WMoO6 [Cmm2] by DFT (r2SCAN) → cell volume (32 atoms) 450.5 Å³
RuPt2 [P63/mmc] by r2SCAN+rVV10 → cell volume 87.36 Å³, number of atoms in the cell 6
Cs2VF5 [P4/mmm] by DFT (r2SCAN) → cell volume (8 atoms) 176.6 Å³
Sc4C3 [R-3m] by PET-OMat-S+D3(BJ) (machine-learned potential) → cell volume (hexagonal axes, Z = 3) 329.2 Å³, volume per atom 15.68 Å³
Ba<sub>2</sub>CaBi<sub>2</sub>CuF<sub>14</sub> [C2/c, monoclinic] by DFT (r2SCAN) → cell volume 1254 Å³, number of atoms in the cell 80, volume per atom 15.68 Å³
LiSc [Pm-3m] by PET-MAD-S 1.6 (machine-learned potential) → cell volume (Z = 1) 42.43 Å³
LaYAsSb [R3m, rhombohedral] by DFT (r2SCAN) → cell volume (hexagonal axes) 357.2 Å³, number of formula units Z 3, volume per atom 29.77 Å³
Y<sub>2</sub>ScGaN<sub>4</sub> [R3m, rhombohedral] by DFT (r2SCAN) → cell volume (hexagonal axes) 300.4 Å³, number of formula units Z 3
HgCd3S2Te2 [P3m1] by DFT (PBEsol) → cell volume 472.1 Å³, number of formula units Z 2, volume per atom 29.51 Å³
ScAlO<sub>3</sub> [R3c, rhombohedral] by MACE-MPA-0 (machine-learned potential) → cell volume (hexagonal axes, 30 atoms) 300.6 Å³
BAl<sub>3</sub>N<sub>2</sub>P<sub>2</sub> [P3m1, trigonal] by LAK → cell volume (Z = 1) 115.7 Å³
ScGe2SbSe5 [P3m1] by optPBE-vdW → cell volume 238.4 Å³, number of formula units Z 1
Rh<sub>2</sub>NiIn<sub>4</sub> [I4/mmm, tetragonal] by HISS → cell volume 248.9 Å³, number of atoms in the cell 14
PdAu [I4/mmm, tetragonal] by EAM (force field) → cell volume (16 atoms) 253.5 Å³
L10 CoNi by DFT (PBEsol) → cell volume (2 atoms) 20.79 Å³
Pd5Cu2In2 [P4/mmm] by DFT (r2SCAN) → cell volume 274.1 Å³, number of atoms in the cell 18